Computed values

Calculations on HfCoZn (Cmcm, No. 63) with DFT (r2SCAN) yield an average QTAIM atomic volume of Hf of 14.2 Å3, an average QTAIM atomic volume of Co of 16.5 Å3 and an average QTAIM atomic volume of Zn of 13.8 Å3.